Computed values

* Sc5Ir (space group C2/m): HSE06 ΔHf -0.4 eV/atom
* Sc3Mg3CuGe2 (space group P-62m): r2SCAN Sc 3d PDOS per atom integrated over occupied states 2.0, occupied Sc 3d band center relative to the Fermi level -1.89 eV, Cu 3d PDOS per atom integrated over occupied states 9.8, occupied Cu 3d band center relative to the Fermi level -3.59 eV, Ge 4s PDOS per atom integrated over occupied states 1.5, occupied Ge 4s band center relative to the Fermi level -9.01 eV